With the Bethe-Salpeter equation (on r2SCAN's bands), we obtain for Ba2SbF7 [#14] (gap: G0W0) a BSE-calculated electron–hole binding energy of the lowest-lying spin-singlet exciton of 1.407 eV, an energy separation from S1 to the first bright excitonic state of 0.000 meV, an energy spacing from the lowest singlet exciton (S1) to the first nondark one of 0.000 meV, a first bright exciton's total oscillator strength of 0.58 per nm³, an oscillator strength of the first bright exciton along its strongest polarization direction of 1.7 per nm³ and an E(S1) − E(T1) of 1223.6 meV. Calculations on potassium tin oxide (KSnO2) [#2] (gap: HSE06) with the Bethe-Salpeter equation (on r2SCAN's bands) yield a BSE-calculated electron–hole binding energy of the lowest-lying spin-singlet exciton of 0.844 eV, an energy separation from S1 to the first bright excitonic state of 0.000 meV, an energy spacing from the lowest singlet exciton (S1) to the first nondark one of 0.000 meV, a first bright exciton's total oscillator strength of 1.75 per nm³, an oscillator strength of the first bright exciton along its strongest polarization direction of 5.3 per nm³ and an E(S1) − E(T1) of 678.0 meV.